## MgRu2 (#227)
LDA results
total magnetic moment per atom: 0.00 μ_B/atom

## CrSi2 (chromium disilicide) (#139)
r²SCAN results
total magnetic moment per atom: 0.00 μ_B/atom

## Cs2V6O13 (C2/m)
r²SCAN results
total magnetic moment per atom: 0.00 μ_B/atom

## Cd2O(OH)2 (#164)
r2SCAN+D3 results
total magnetic moment per atom: 0.00 μ_B/atom

## Re6Co6Be (#166)
r²SCAN results
total magnetic moment per atom: 0.83 μ_B/atom

## Ba2LaBiO6 (#148)
HSE06+D3 results
total magnetic moment per atom: 0.00 μ_B/atom

## Ni5Ga6 (#123)
r²SCAN results
total magnetic moment per atom: 0.00 μ_B/atom

## Mn2VCl6 (#162)
r2SCAN+U results
total magnetic moment per atom: 0.78 μ_B/atom